Simulation summary

Sc23GdTe12Se24 (Pmm2, No. 25) by r2SCAN+rVV10 → E_f -1.77 eV atom⁻¹
CaRb2BrCl3 (Immm, No. 71) by r2SCAN+rVV10 → ⟨q_Bader⟩(Rb) 0.88 e, ⟨q_Bader⟩(Ca) 1.56 e, ⟨q_Bader⟩(Br) -0.80 e, ⟨q_Bader⟩(Cl) -0.84 e
ScNbCo2Bi2 (Pmn21) by HSE06+SOC → σ_aa/τ at zero doping and T = 600 K 0.00066 ×10¹⁸ per Ω m s, σ_aa/τ at zero doping and T = 900 K 0.030 ×10¹⁸ per Ω m s, undoped electrical conductivity over relaxation time along the b axis at 600 K 0.00018 ×10¹⁸ per Ω m s, undoped electrical conductivity over relaxation time along the b axis at 900 K 0.0096 ×10¹⁸ per Ω m s, intrinsic c-axis conductivity per unit relaxation time (σ_c/τ) at T = 600 K 0.00047 ×10¹⁸ per Ω m s, intrinsic c-axis conductivity per unit relaxation time (σ_c/τ) at T = 900 K 0.024 ×10¹⁸ per Ω m s
Sn2InCeBr8 (P2/m, No. 10) by r2SCAN+U → E_f -1.24 eV atom⁻¹
melt-quenched amorphous Si0.63Al0.15Sr0.12Li0.1O1.66 by r2SCAN+rVV10 (remark: a learned potential made the glass; this method failed its lab check; its conductivities tend to be low) → thermal conductivity (Allen-Feldman, 100 K) 0.413 W/m·K, thermal conductivity (Allen-Feldman, 150 K) 0.568 W/m·K, thermal conductivity (Allen-Feldman, 200 K) 0.675 W/m·K, thermal conductivity (Allen-Feldman, 250 K) 0.753 W/m·K, thermal conductivity (Allen-Feldman, 400 K) 0.891 W/m·K, thermal conductivity (Allen-Feldman, 500 K) 0.941 W/m·K
Ga2SrSi2O8 (P21/c, No. 14), at 600 K by r2SCAN → κ_ph 1.7 W/m·K, isotopically pure lattice thermal conductivity 1.7 W/m·K, lattice thermal conductivity at a grain size of 100 nm 1.4 W/m·K, lattice thermal diffusivity α_L 0.66 mm²/s, isochoric heat capacity per unit volume 2.63 MJ/(m³ K), anharmonic phonon linewidth as a percentage of phonon frequency (weighted by heat capacity) 3.7
MgCaSrSbP (Cmc21, No. 36) by r2SCAN+SOC (remark: The undoped crystal's own electrons and holes change the coefficient by 10 μV/K or more up to 10¹⁸ per cm³ at 900 K, and the second set's often at heavier doping and lower temperature too. Those values hang on the gap, and on giving electrons and holes the same relaxation time. r2SCAN usually makes a gap too narrow. HSE06 gives these bands a gap of 1.39 eV) → 600 K conductivity-to-relaxation-time ratio (undoped) 6.8e-05 ×10¹⁸ per Ω m s, 900 K conductivity-to-relaxation-time ratio (undoped) 0.0053 ×10¹⁸ per Ω m s
Pnma NaMgF3(001)/P3221 SiO2(10-10) interface by r2SCAN+rVV10 → closest atomic contact across the interface 1.63 Å
AlPtFeMn (F-43m, No. 216) by r2SCAN+rVV10 (remark: doubtful: the run may have ended in a false, metastable or unconverged electronic or spin state) → average volume per atom 13.4 Å³/atom
RuPaPH (P4/nmm, No. 129) by r2SCAN → ⟨q_Bader⟩(Pa) 1.77 e, ⟨q_Bader⟩(Ru) -0.32 e, ⟨q_Bader⟩(P) -0.83 e, ⟨q_Bader⟩(H) -0.62 e
GaPdYb (Pnma, No. 62) by r2SCAN → average volume per atom 19.4 Å³/atom
Ba2RuH6 (Fm-3m), at 300 K by r2SCAN → frequency ω at which the normalized cumulative κ_L reaches 50% 55 cm^-1, frequency ω at which the normalized cumulative κ_L reaches 90% 103 cm^-1
ordered ZrGe1.5Si0.5 (Pmma, No. 51) by r2SCAN → net magnetic moment μ 0.00 μB per atom
Ga2InMg9 (P4/mmm, No. 123) by r2SCAN → V_zz(In) -0.19 ×10²¹ V/m², asymmetry parameter η of the In EFG tensor 0.00, absolute value of eQV_zz/h at the indium nucleus 3.50 MHz, position of the highest-frequency peak in the indium NQR spectrum 0.583 MHz, V_zz(Ga) -0.02 ×10²¹ V/m²
PdRh2Cr (P4/mmm, No. 123) by r2SCAN → reflection dip wavelength λ_dip 480 nm, reflectance R(λ_dip) 66 %
Mg2SiO4 (Fd-3m), self-trapped electron by r2SCAN (remark: no self-trapped carrier was found) → E_ST 0.00 eV